Sr2InO3Cl (P4/nmm) by r2SCAN+D3(BJ) -> softest optical mode frequency at q = 0 (negative if unstable) -52.18 cm^-1, average electronic part of the relative permittivity 3.571, long-wavelength index of refraction (isotropic average) 1.890, double refraction (ne − no) -0.003
pyrochlore samarium zirconate by r2SCAN -> me* (DOS) 0.78 m0, 300 K effective density of conduction-band states NC 1.7e+19 cm^-3, energy separation to the next conduction band 1.32 eV, hole effective mass 1.6 m0, hole density-of-states effective mass 6.3 m0, Nv at 300 K 4e+20 cm^-3
bismuth manganese tin oxide Bi₂MnSnO₆ (R3) by r2SCAN+U -> magnetic moment per atom 0.00 Bohr magnetons per atom
half-Heusler TiPtGe (F-43m), +3.6% shear strain between [001] and [110] by LDA -> hole conductivity effective mass (directional harmonic mean) 0.636 m0